DFT results

Crystal  Symmetry  Case  Functional  Remark  Result
Au₂Cu  I4/mmm  -  AM05  -  calculated band gap 0.00 eV
La₂CrGa₆  Fm-3m  -  r2SCAN meta-GGA  -  lanthanum 5d density of states at the Fermi energy per eV per lanthanum atom 0.57; lanthanum 4f density of states at the Fermi energy per eV per lanthanum atom 0.075; chromium 3d density of states at the Fermi energy per eV per chromium atom 0.61; gallium 4s density of states at the Fermi energy per eV per gallium atom 0.017; gallium 4p density of states at the Fermi energy per eV per gallium atom 0.23
CsSm2CuSe4  Cmcm  -  r2SCAN+rVV10  -  cv at 298 K 0.238 kJ/(kg K)
Ca₂LaNi₂  C2/c  -  r2SCAN meta-GGA  -  volume-specific absorption cross-section σ_abs/V of a small sphere in H₂O (400–700 nm) 21 μm²/μm³; volume-specific absorption cross-section σ_abs/V of a small sphere in H₂O (700–1350 nm) 6.2 μm²/μm³
InTe₅  Cm  -  r2SCAN+rVV10  -  D(EF) 0.62 per eV per atom
SrP₃  C2/m  conduction electrons  r2SCAN with spin–orbit coupling  The undoped crystal's own electrons and holes change the coefficient by 10 μV/K or more up to 10¹⁸ per cm³ at 600 K and up to 10¹⁹ at 900 K, and the second set's often at heavier doping and lower temperature too. Those values hang on the gap, and on giving electrons and holes the same relaxation time. r2SCAN usually makes a gap too narrow. HSE06 gives these bands a gap of 0.96 eV  thermoelectric power (TEP) at 900 K with doping of 1e+18 per cubic centimetre -148 μV/K; thermoelectric power (TEP) at 900 K with doping of 1e+19 per cubic centimetre -339 μV/K; thermoelectric power (TEP) at 900 K with doping of 1e+20 per cubic centimetre -234 μV/K; thermoelectric power (TEP) at 900 K with doping of 1e+21 per cubic centimetre -80 μV/K
Rh₄Zn₃Sb  Im-3m  -  r2SCAN meta-GGA  -  B0 196 GPa
Cu₁₂Sb₃AsS₁₆(010)  Amm2  -  r2SCAN meta-GGA  -  work function Φ 5.35 eV
calcite-type GaBO₃  -  holes  r2SCAN with spin–orbit coupling  -  thermoelectric power (TEP) at 600 K with doping of 1e+18 per cubic centimetre 874 μV/K; thermoelectric power (TEP) at 600 K with doping of 1e+19 per cubic centimetre 676 μV/K; thermoelectric power (TEP) at 600 K with doping of 1e+20 per cubic centimetre 478 μV/K; thermoelectric power (TEP) at 600 K with doping of 1e+21 per cubic centimetre 281 μV/K
AgGaSO  Pc  P1 order with 50% unlike pairs  DFT-LDA  -  formation enthalpy -0.90 eV/atom
CaCu  P6₃/mmc  -  r2SCAN+rVV10  -  calcium 3d density of states at the Fermi energy per eV per calcium atom 0.43; copper 3d density of states at the Fermi energy per eV per copper atom 0.060
Ca2GaSi  P21/m  -  r2SCAN meta-GGA  -  volume-specific absorption cross-section σ_abs/V of a small sphere in H₂O (400–700 nm) 14 μm²/μm³; volume-specific absorption cross-section σ_abs/V of a small sphere in H₂O (700–1350 nm) 5.3 μm²/μm³
C14H12CdN4O5S2  C2/c  -  r2SCAN+rVV10  -  formation enthalpy -0.30 eV/atom
ScU₃Cu₈Si₈  I4mm  (001)-plane biaxial strain: +3%  HSE06 hybrid DFT  -  net magnetic moment μ 0.32 Bohr magnetons per atom
CrZrTaC3  Imm2  -  r2SCAN meta-GGA  -  formation enthalpy -0.54 eV/atom
CaPtGa₂  Cmcm  -  r2SCAN meta-GGA  -  abs(CQ) for Ga 24.5 MHz; highest NQR transition frequency for Ga 12.3 MHz
O₀.₅₇₁₄In₀.₁₄₂₉Ga₀.₁₄₂₉Zn₀.₁₄₂₉ glass  -  As on the Ga site  HSE06 hybrid DFT  this method failed its lab check; a learned potential made the glass; only 3 of 6 sites gave a value; often metastable  standard deviation of the (0/-1) charge transition level above the VBM across sites 0.25 eV
CaLaAg₂  P4/mmm  -  r2SCAN meta-GGA  -  calcium 3d density of states at the Fermi energy per eV per calcium atom 0.42; lanthanum 5d density of states at the Fermi energy per eV per lanthanum atom 1.21; lanthanum 4f density of states at the Fermi energy per eV per lanthanum atom 0.13; silver 4d density of states at the Fermi energy per eV per silver atom 0.056
HfTe2  R-3m  -  r2SCAN+rVV10  -  nearest-neighbour Hf–Te distance 2.88 angstrom
CaLaIrGe2  C2/m  -  r2SCAN meta-GGA  -  unscreened free-carrier plasma energy ħω_p 2.53 eV; lowest unscreened intraband plasma energy over electric-field directions 1.36 eV; energy of the lowest plasmon mode 14.06 eV; solar absorptance αs (opaque) 51 %; daylight transmittance of a 10 nm film 35 %; hyperbolic window width 0.00 eV
Bi₅CoFe₄O₁₅  P1  -  r2SCAN+U  -  nearest-neighbour Co–O distance 1.87 angstrom; nearest-neighbour Fe–O distance 1.95 angstrom; nearest-neighbour Bi–O distance 2.25 angstrom
LuOI  P4/nmm  -  r2SCAN+rVV10  -  energy above the ground-state hull 0.0 meV atom⁻¹; E_coh 5.92 eV/atom; calculated density 7.81 g cm⁻³; formation enthalpy with spin-orbit coupling -2.938 eV/atom
V3C2As  P63/mmc  -  r2SCAN meta-GGA  -  mean Bader atomic volume of vanadium 8.2 Å^3; mean Bader atomic volume of carbon 10.9 Å^3; mean Bader atomic volume of arsenic 18.3 Å^3
MoAlP  I4mm  -  r2SCAN meta-GGA  -  L* (CIELAB colour) 78; a* -3; CIELAB yellow-blue coordinate b* -2; CIELAB chroma C* 3